We ran PET-MAD-S 1.6 (machine-learned potential) on cubic ZnTi2O4 (Fd-3m, #227) and found that its volume of the conventional unit cell is 601.5 Å³ and its number of formula units Z is 8.
We ran DFT (PBEsol) on orthorhombic Ta2O5 (ditantalum pentoxide) (Pmm2, #25) and found that its volume of the conventional unit cell is 173.5 Å³ and its number of atoms in the cell is 14.
We ran DFT (r2SCAN) on tetragonal CoO2 (cobalt(IV) oxide) (I41/amd, #141) and found that its volume of the conventional unit cell (12 atoms) is 113.9 Å³.
When orthorhombic LaNbO4 (lanthanum orthoniobate) (Cmc21, #36) is calculated with TM, the volume of the conventional unit cell (Z = 4) is 325.0 Å³ and the volume per atom is 13.54 Å³.